Computed values

We ran r2SCAN+rVV10 on Cs₃NaAg₂Si₃Te₉ (space group P2₁3, cubic) and found that its elastic shear modulus is 4 GPa and its Young's modulus is 11 GPa.
When La4BiAs3 (space group I4/mmm) is calculated with r2SCAN+rVV10, the elastic shear modulus is 41 GPa and the Young's modulus is 101 GPa.
We ran DFT-r2SCAN on Ni₄SiB (space group P4/nbm, tetragonal) and found that its elastic shear modulus is 77.6 GPa and its Young's modulus is 210 GPa.
When Ta₂Co₃Rh₃ (space group Pmmm, orthorhombic) is calculated with DFT-r2SCAN, the elastic shear modulus is 112 GPa, the Young's modulus is 290 GPa, the Poisson coefficient is 0.30, the mass density is 13.1 g/cm^3, the bulk modulus is 230 GPa and the A^U is 1.4.
When SrF₃ (space group Cmcm, orthorhombic) is calculated with DFT-r2SCAN, the elastic shear modulus is 22.5 GPa, the Young's modulus is 60.4 GPa, the Poisson coefficient is 0.34, the mass density is 4.18 g/cm^3, the bulk modulus is 61.0 GPa and the A^U is 0.99.
When bismuth ferrite (BiFeO₃) (space group P2₁3, cubic) is calculated with r2SCAN+U, the elastic shear modulus is 46 GPa and the Young's modulus is 120 GPa.
We ran DFT-r2SCAN on HfFeAl5 (space group P4/mmm) and found that its elastic shear modulus is 81.7 GPa, its Young's modulus is 197 GPa, its Poisson coefficient is 0.20, its mass density is 5.48 g/cm^3, its bulk modulus is 111 GPa and its A^U is 0.05.
When MnNb₁₅O₁₁ (space group P4/mmm, tetragonal) is calculated with DFT-PBEsol, the elastic shear modulus is 118 GPa and the Young's modulus is 304 GPa.
We ran DFT-r2SCAN on Ni5Cu2Zn2 (space group C2/m) and found that its elastic shear modulus is 68.9 GPa, its Young's modulus is 183 GPa, its Poisson coefficient is 0.33, its mass density is 9.13 g/cm^3, its bulk modulus is 181 GPa and its A^U is 1.7.
When Ti2VAl3 (space group Cmmm) is calculated with DFT-r2SCAN, the elastic shear modulus is 73.8 GPa, the Young's modulus is 182 GPa, the Poisson coefficient is 0.23, the mass density is 4.03 g/cm^3, the bulk modulus is 113 GPa and the A^U is 2.0.
We ran r2SCAN+U on columbite-type nickel metavanadate and found that its elastic shear modulus is 75.0 GPa, its Young's modulus is 196 GPa, its Poisson coefficient is 0.31, its mass density is 4.81 g/cm^3, its bulk modulus is 168 GPa and its A^U is 0.46.
When C₆H₁₆Br₄N₂Pb (space group P2₁/c, monoclinic) is calculated with r2SCAN+rVV10, the elastic shear modulus is 3.7 GPa, the Young's modulus is 10.3 GPa, the Poisson coefficient is 0.38, the mass density is 2.83 g/cm^3, the bulk modulus is 14.1 GPa and the A^U is 3.3.
We ran DFT-r2SCAN on VCr₃Mn₂ (space group Cm, monoclinic) and found that its elastic shear modulus is 76.7 GPa, its Young's modulus is 176 GPa, its Poisson coefficient is 0.15, its mass density is 6.51 g/cm^3, its bulk modulus is 83.9 GPa and its A^U is 0.18.
We ran DFT-r2SCAN on TaCrP (space group P6̄2m, hexagonal) and found that its elastic shear modulus is 126 GPa, its Young's modulus is 317 GPa, its Poisson coefficient is 0.26, its mass density is 10.9 g/cm^3, its bulk modulus is 216 GPa and its A^U is 0.37.
When Ba3Fe2O6 (space group I4/mmm) is calculated with r2SCAN+U, the elastic shear modulus is 49 GPa and the Young's modulus is 127 GPa.
When Fe₂PtO (space group C2, monoclinic) is calculated with DFT-r2SCAN, the elastic shear modulus is 44.9 GPa, the Young's modulus is 122 GPa, the Poisson coefficient is 0.36, the mass density is 9.85 g/cm^3, the bulk modulus is 133 GPa and the A^U is 0.82.
When Sc₄Pt₂In₅ (space group P2/m, monoclinic) is calculated with DFT-r2SCAN, the elastic shear modulus is 42 GPa and the Young's modulus is 108 GPa.
We ran DFT-r2SCAN on W₅Mo₇ (space group P2/m, monoclinic) and found that its elastic shear modulus is 142 GPa, its Young's modulus is 367 GPa, its Poisson coefficient is 0.29, its mass density is 14 g/cm^3, its bulk modulus is 292 GPa and its A^U is 0.12.
When Sr₂Mg₃Ga₂ (space group C2/m, monoclinic) is calculated with DFT-r2SCAN, the elastic shear modulus is 21.9 GPa, the Young's modulus is 53.9 GPa, the Poisson coefficient is 0.23, the mass density is 3.36 g/cm^3, the bulk modulus is 32.6 GPa and the A^U is 1.2.
We ran DFT-r2SCAN on La₂NiPtSi₄ (space group Amm2, orthorhombic) and found that its elastic shear modulus is 60.6 GPa, its Young's modulus is 154 GPa, its Poisson coefficient is 0.27, its mass density is 7.07 g/cm^3, its bulk modulus is 113 GPa and its A^U is 0.16.
When chalcopyrite silver gallium sulfide (space group I4̄2d, tetragonal) is calculated with DFT-r2SCAN, the elastic shear modulus is 20 GPa and the Young's modulus is 55 GPa. When it is measured, the shear modulus is 19 GPa and the Young's modulus is 52 GPa.
We ran DFT-r2SCAN on BiRh₃O₆ (space group Cmmm, orthorhombic) and found that its elastic shear modulus is 86.9 GPa, its Young's modulus is 230 GPa, its Poisson coefficient is 0.32, its mass density is 8.66 g/cm^3, its bulk modulus is 212 GPa and its A^U is 0.48.
When InGeSe (space group R3̄m, rhombohedral) is calculated with r2SCAN+rVV10, the elastic shear modulus is 20.5 GPa, the Young's modulus is 51.3 GPa, the Poisson coefficient is 0.25, the mass density is 5.41 g/cm^3, the bulk modulus is 32.3 GPa and the A^U is 1.3.
We ran DFT-r2SCAN on Y₃Co₃Ru (space group Cmcm, orthorhombic) and found that its elastic shear modulus is 31 GPa and its Young's modulus is 84 GPa.
We ran r2SCAN+rVV10 on SrAgScTe₂Se (space group Cmcm, orthorhombic) and found that its elastic shear modulus is 26.6 GPa, its Young's modulus is 67.6 GPa, its Poisson coefficient is 0.27, its mass density is 5.90 g/cm^3, its bulk modulus is 49.1 GPa and its A^U is 0.09.
We ran DFT-r2SCAN on SmMn₆Ge₆ (space group P6/mmm, hexagonal) and found that its elastic shear modulus is 92 GPa and its Young's modulus is 223 GPa.
We ran DFT-r2SCAN on MnRuSi₂ (space group P4/mmm, tetragonal) and found that its elastic shear modulus is 107 GPa, its Young's modulus is 281 GPa, its Poisson coefficient is 0.32, its mass density is 7.67 g/cm^3, its bulk modulus is 259 GPa and its A^U is 0.40.
When orthorhombic cesium calcium iodide is calculated with r2SCAN+rVV10, the elastic shear modulus is 7.8 GPa, the Young's modulus is 20.3 GPa, the Poisson coefficient is 0.31, the mass density is 4.13 g/cm^3, the bulk modulus is 17.7 GPa and the A^U is 0.73. Measurements on CsCaI3 (Pnma) find a density of 4.1 g/cm³ (single crystal).
When Sr₃PtO₆ (space group R3̄, rhombohedral) is calculated with DFT-r2SCAN, the elastic shear modulus is 29.3 GPa, the Young's modulus is 79.7 GPa, the Poisson coefficient is 0.36, the mass density is 5.76 g/cm^3, the bulk modulus is 94.9 GPa and the A^U is 0.52.
We ran DFT-r2SCAN on CuAlGe2S6 (space group C2/c) and found that its elastic shear modulus is 17.5 GPa, its Young's modulus is 43.3 GPa, its Poisson coefficient is 0.23, its mass density is 3.21 g/cm^3, its bulk modulus is 25.3 GPa and its A^U is 2.2.
When Mg₃CoO₄ (space group Cmmm, orthorhombic) is calculated with r2SCAN+U, the elastic shear modulus is 119 GPa, the Young's modulus is 290 GPa, the Poisson coefficient is 0.22, the mass density is 4.33 g/cm^3, the bulk modulus is 173 GPa and the A^U is 0.13.
We ran DFT-r2SCAN on Th2Re2Si2C (space group C2/m) and found that its elastic shear modulus is 76.3 GPa, its Young's modulus is 195 GPa, its Poisson coefficient is 0.27, its mass density is 11.6 g/cm^3, its bulk modulus is 142 GPa and its A^U is 0.74.